First-principles data

crystal	space group	case	theory	remark	result
Co3NiSi4	R3, rhombohedral	-	r²SCAN	-	states at the Fermi level per eV per atom of its element (Co 3d) 0.65; states at the Fermi level per eV per atom of its element (Ni 3d) 0.37; states at the Fermi level per eV per atom of its element (Si 3p) 0.17
La2YInO6	P2_1/c, monoclinic	electrons	HSE06 + SOC	-	Seebeck coefficient at 900 K (doping 1e+18 per cm³) -545 μV/K; Seebeck coefficient at 900 K (doping 1e+19 per cm³) -349 μV/K; Seebeck coefficient at 900 K (doping 1e+20 per cm³) -169 μV/K; Seebeck coefficient at 900 K (doping 1e+21 per cm³) -52 μV/K
CaIn2O4 (calcium indate)	Fd-3m, cubic	-	SevenNet-l3i5+D3(BJ) (machine-learned potential)	-	energy of formation -2.09 eV per atom
HfZrI4Cl2	C2	+2% biaxial strain in the (001) plane, other dimensions held	r2SCAN+D3(BJ)	-	mean distance to the nearest neighbour 2.708 Å; shortest distance from Hf to its first shell of neighbours 2.510 Å; longest distance from Hf to its first shell of neighbours 2.510 Å
ZrTiMoPt	F-43m	-	r²SCAN	-	theoretical band gap 0.00 eV
BaZnBi2	I4/mmm, tetragonal	-	r2SCAN + SOC	The undoped crystal's own electrons and holes change the coefficient by 10 μV/K or more up to 10²⁰ per cm³ at 300 K, up to 10²¹ at 600 K and up to 10²¹ at 900 K, and the second set's often at heavier doping and lower temperature too. Those values, of which some even have their sign reversed, hang on the overlap, and on giving electrons and holes the same relaxation time. r2SCAN can close a real gap. HSE06 gives these bands no gap	undoped Seebeck coefficient (a, 300 K) 35 μV/K; undoped Seebeck coefficient (a, 600 K) 2 μV/K; undoped Seebeck coefficient (a, 900 K) -20 μV/K; undoped Seebeck coefficient (c, 300 K) -61 μV/K; undoped Seebeck coefficient (c, 600 K) -32 μV/K; undoped Seebeck coefficient (c, 900 K) -9 μV/K
Ag6MnF12	R-3	-	r2SCAN+U	-	mean phonon frequency (Ag) 101 cm-1; mean phonon frequency (Mn) 363 cm-1; mean phonon frequency (F) 237 cm-1
Ni2IrSi	P4/mmm, tetragonal	-	r²SCAN	-	electrons per atom (filled shells, Ni 3d) 8.8; band centre from the Fermi level (filled shells, Ni 3d) -2.13 eV; electrons per atom (filled shells, Ir 5d) 8.1; band centre from the Fermi level (filled shells, Ir 5d) -3.55 eV; electrons per atom (filled shells, Si 3p) 2.9; band centre from the Fermi level (filled shells, Si 3p) -5.26 eV
Au8Ag3	C2/m	+1.5% biaxial strain in the (001) plane	r²SCAN	doubtful: the k-mesh, or the interpolation on it, may be too coarse	density of states within about 0.4 eV of the Fermi level 0.252 states/eV per atom
CoPdAu2In	P3m1, trigonal	-	r²SCAN	not the ground state	lowest optical phonon at the zone centre (negative if imaginary) 78.30 cm⁻¹
CdTe (cadmium telluride)	I4/m, tetragonal	-	r2SCAN+rVV10	-	mean Bader basin volume (Cd) 25.4 Å³; mean Bader basin volume (Te) 46.6 Å³
BaP2O6 (barium metaphosphate)	P2_12_12_1, orthorhombic	electrons	HSE06 + SOC	-	highest power factor over relaxation time (300 K) 2.9 ×10¹⁰ W/(m K² s); highest power factor over relaxation time (600 K) 8.1 ×10¹⁰ W/(m K² s); highest power factor over relaxation time (900 K) 14 ×10¹⁰ W/(m K² s)
lakargiite (calcium zirconate)	-	-	GGA-PBEsol	-	theoretical smallest direct gap 4.023 eV
C14H12Br2O2	P-1, triclinic	-	r2SCAN+rVV10	-	theoretical least direct gap 2.67 eV
Cs4(SH)2Se	I4/mmm, tetragonal	-	r2SCAN + SOC	-	valence split off energy 0.24 eV; valence spin splitting 0.00 meV; valence spin splitting coefficient α 0.00 eV Å; conduction spin splitting 0.00 meV; conduction spin splitting coefficient α 0.00 eV Å
Cd8Te7Se	F-43m, cubic	-	r2SCAN and r2SCAN+rVV10	-	highest polar longitudinal frequency 174 cm-1